| compound | symmetry | theory | remark | net magnetic moment [μB per formula unit] |
|---|---|---|---|---|
| MnCoPt2 | P4/mmm | r²SCAN | - | 0.00 |
| Li2Cu2NpSe4 | C2/m | r²SCAN | - | 0.00 |
| monoclinic LaIn$_{3}$S$_{6}$ | P2$_{1}$/m | HSE | - | 0.00 |
| Rb2AuAs | Cmcm | r²SCAN | - | 0.00 |
| RuCu2Pt2Pd4 | Imm2 | DFT-LDA | doubtful: the smearing may have much effect on the result; another spin order may be lower | 1.38 |
| Fe3Pt4In | Pmmm | DFT-LDA | another spin order may be lower | 9.32 |
| rhombohedral La$_{2}$SF$_{4}$ | R$\bar{3}$m | HSE | - | 0.00 |
| B2 PtAl | - | r²SCAN | - | 0.00 |
| tetragonal Sc$_{2}$HfTaRu$_{4}$ | P4/mmm | GGA-PBEsol | - | 0.00 |
| hexagonal ThAg$_{35}$ | P$\bar{6}$m2 | r²SCAN | - | 0.00 |
| MnAu5Zn6 | Immm | r²SCAN | - | 4.18 |
| monoclinic LiSrAgTe$_{2}$ | P2/m | r2SCAN+rVV10 | - | 0.00 |